{"formula": "Sn4PbSiN2", "sg": "P2/m, monoclinic", "xc": "TM", "density of electronic states g(E) within roughly 0.2 eV on either side of the Fermi level [states/eV per atom]": 0.400}
{"formula": "Rb3SiH7", "sg": "P4/mbm", "xc": "r2SCAN meta-GGA", "minimum Si–H interatomic distance [Å]": 1.60, "minimum Rb–H interatomic distance [Å]": 2.86}
{"formula": "LiPuBe2H8", "sg": "P-3", "xc": "r2SCAN meta-GGA", "calculated energy gap Eg in the insulating spin channel [eV]": 4.47}
{"formula": "Sc6Zn23Ge", "sg": "Fm-3m", "xc": "r2SCAN meta-GGA", "number of electrons in occupied 3d states per Sc atom": 2.3, "mean energy of the filled scandium 3d states measured from the Fermi level [eV]": -1.73, "number of electrons in occupied 3d states per Zn atom": 10, "mean energy of the filled zinc 3d states measured from the Fermi level [eV]": -7.70, "number of electrons in occupied 4s states per Ge atom": 1.5, "mean energy of the filled germanium 4s states measured from the Fermi level [eV]": -8.46}
{"formula": "ZnSiO3", "sg": "Pbca, orthorhombic", "xc": "r2SCAN meta-GGA", "specific heat cv at 298 K [J/(g K)]": 0.594}
{"formula": "CrHfF6", "sg": "I4/mmm, tetragonal", "case": "under 3 GPa pressure", "xc": "PBEsol+DMFT", "maximum dynamically screened moment of a d shell in the paramagnetic state [Bohr magnetons]": 3.911, "instantaneous d-shell moment (maximum over sites) [Bohr magnetons]": 3.934}
{"formula": "Rb2PbPuBr8", "sg": "P2/m", "xc": "HSE06 hybrid DFT", "calculated minimum direct energy gap [eV]": 1.11}
{"formula": "dolomite-type BaSn(BO3)2", "xc": "r2SCANh", "ΔHf [eV atom⁻¹]": -2.62}
{"formula": "BaIn2Te4", "sg": "P4/nbm, tetragonal", "xc": "r2SCAN+rVV10", "effective mass of electrons [m₀]": 0.27}
{"formula": "C1b MnRhSb", "xc": "DFT (PBEsol)", "majority-spin plasma energy [eV]": 4.1, "Fermi-level DOS of majority-spin electrons [per eV per atom]": 0.38, "majority-spin electron–phonon coupling constant λ": 0.46, "transport e-ph coupling strength of majority-spin electrons": 0.49, "plasma frequency of the minority-spin carriers [eV]": 1.5, "N(EF) for minority spin [per eV per atom]": 0.22}
{"formula": "Ca2W3O8", "sg": "Cm", "case": "holes", "xc": "r2SCAN+U + SOC", "absolute Seebeck coefficient S(T = 600 K) at doping level N = 1e+18 cm⁻³ [μV/K]": 761, "absolute Seebeck coefficient S(T = 600 K) at doping level N = 1e+19 cm⁻³ [μV/K]": 562, "absolute Seebeck coefficient S(T = 600 K) at doping level N = 1e+20 cm⁻³ [μV/K]": 364, "absolute Seebeck coefficient S(T = 600 K) at doping level N = 1e+21 cm⁻³ [μV/K]": 164}
{"formula": "YAs", "sg": "P-6m2", "xc": "r2SCAN meta-GGA", "ΔHf [eV atom⁻¹]": -1.48, "lab value": "YAs (NaCl structure, Fm-3m): formation enthalpy = -77.4 kcal/mol"}
{"formula": "Ac2AgPO2", "sg": "P63/mmc, hexagonal", "case": "elements: metals", "xc": "r2SCAN meta-GGA", "remark": "another defect is cheaper", "minimum site-exchange energy of two unlike atoms [eV]": 6.29}
{"formula": "Sc2InGa2N5", "sg": "P-1", "case": "P-1 order with 56% unlike pairs", "xc": "B3LYP", "remark": "doubtful: it includes the strain energy of another functional's geometry", "relative energy vs. C2/m ordering [meV/atom]": -0.913}
{"formula": "CaPd8Al4", "sg": "I4/mmm, tetragonal", "xc": "r2SCAN meta-GGA", "colour parameter L*": 79, "CIELAB red-green coordinate a*": 4, "CIE 1976 b* coordinate": 2, "C* value in CIELAB color space": 4}
{"formula": "PmSnSbO6", "sg": "P-31c, trigonal", "xc": "r2SCAN meta-GGA", "energy separation between the two highest valence bands [eV]": 0.00}
{"formula": "Zn2SnSiN4", "sg": "Pmn21, orthorhombic", "xc": "r2SCAN meta-GGA", "rms displacement of Si along the a axis at 298 K [Å]": 0.055, "rms displacement of Si along the b axis at 298 K [Å]": 0.056, "rms thermal displacement of Si atoms parallel to c at 298 K [Å]": 0.056, "rms displacement of N along the a axis at 298 K [Å]": 0.066, "rms displacement of N along the b axis at 298 K [Å]": 0.065, "rms thermal displacement of N atoms parallel to c at 298 K [Å]": 0.065}
{"formula": "Zn3O2", "sg": "P-4m2, tetragonal", "xc": "r2SCAN meta-GGA", "calculated density [g/cm^3]": 5.40, "energy above the convex hull of competing phases [meV/atom]": 174, "cohesive energy (E_coh) [eV atom⁻¹]": 3.15, "DOS at the Fermi level [per eV per atom]": 0.04}
{"formula": "BaScAsH2", "sg": "Cmcm", "xc": "r2SCAN meta-GGA", "mean Bader effective charge QB of Ba [e]": 1.39, "mean Bader effective charge QB of Sc [e]": 1.74, "mean Bader effective charge QB of As [e]": -1.71, "mean Bader effective charge QB of H [e]": -0.71}
{"formula": "TiPtIn", "sg": "P-62m", "xc": "r2SCAN meta-GGA", "minimum Pt–In interatomic distance [Å]": 2.69, "minimum Ti–Pt interatomic distance [Å]": 2.85}
{"formula": "Ag2HgGeSeS3", "sg": "Cm, monoclinic", "xc": "GW (G₀W₀@r2SCAN)", "QP renormalization factor Z_VBM": 0.73, "renormalisation factor Z at the conduction-band minimum": 0.77}
{"formula": "MoCu", "sg": "Pmma, orthorhombic", "xc": "r2SCAN meta-GGA", "lowest optical phonon frequency at Γ (imaginary shown as negative) [1/cm]": -85.21}
{"formula": "CuAtO3(OH)", "sg": "Pnma, orthorhombic", "xc": "r2SCAN+U", "number of electrons in occupied 1s states per H atom": 0.3, "band center ε_1s − E_VBM of occupied H states [eV]": -6.36}
{"formula": "SnGeS3", "sg": "P21/c, monoclinic", "xc": "r2SCANh", "ΔHf [eV atom⁻¹]": -0.45}
{"formula": "TiV2Au", "sg": "Ama2, orthorhombic", "xc": "r2SCAN meta-GGA", "main component Vzz of the EFG tensor at Ti [×10²¹ V/m²]": 1.18, "Ti-site field-gradient asymmetry parameter": 0.49, "absolute value of the nuclear quadrupole coupling constant of titanium [MHz]": 7.07, "highest-frequency Ti NQR line [MHz]": 1.48}
{"formula": "In2Se3", "sg": "Imm2, orthorhombic", "case": "Mg-for-In substitution (Mg_In)", "xc": "r2SCAN+rVV10 with HSE06 band edges", "remark": "further charges may be stable", "ZPL (e⁻ capture at q = 0) [eV]": 0.61, "structural relaxation energy after a defect of charge 0 captures an electron [eV]": 0.47, "mean phonon energy ħω for electron capture at q = 0 [meV]": 17, "lower limit on the Huang–Rhys factor for electron capture by a center of charge 0": 27.5, "classical NMP barrier (e⁻ capture, initial charge state 0) [eV]": 0.01}
{"formula": "Nb2RuPtSn2", "sg": "I-42d, tetragonal", "xc": "r2SCAN meta-GGA", "distance to the convex hull [meV/atom]": 0.0, "cohesive energy (E_coh) [eV atom⁻¹]": 5.76, "calculated density [g/cm^3]": 9.98, "heat of formation with spin-orbit effects included [eV atom⁻¹]": -0.528}
{"formula": "Na3AgCu4O8", "sg": "P2/m", "xc": "r2SCAN+U", "calculated density [g/cm^3]": 5.07, "energy above the convex hull of competing phases [meV/atom]": 32}
{"formula": "Ti2Ir2CoCuAl2", "sg": "P-4m2, tetragonal", "case": "neutral vacant Ir site (Va_Ir) (site 2 of 2), 32-atom host supercell", "xc": "AM05", "density of electronic states g(E) within roughly 0.4 eV on either side of the Fermi level [states/eV per atom]": 0.624, "spin polarization near EF [%]": 10.87, "total spin moment per cell [Bohr magnetons]": 4.295, "highest spin moment of any atom [Bohr magnetons]": 1.103}
{"formula": "CrVO3", "sg": "R-3, rhombohedral", "case": "evaluated at temperature T = 300 K", "xc": "r2SCAN+U", "percentage ratio of third-order to harmonic forces under classical thermal sampling": 14, "four-phonon scattering as a percentage of all scattering of heat-carrying phonons": 2, "percentage of κ_lat carried by phonon coherences": 1}
{"formula": "Na2CuTiO4", "sg": "P-1", "xc": "r2SCAN+U", "calculated band gap [eV]": 2.16}
{"formula": "Mn2AlSi", "case": "(100) film, about 8 Å thick (on the ordered crystal's own axes), with In for the outermost Al", "xc": "DFT-LDA", "workfunction [eV]": 4.62}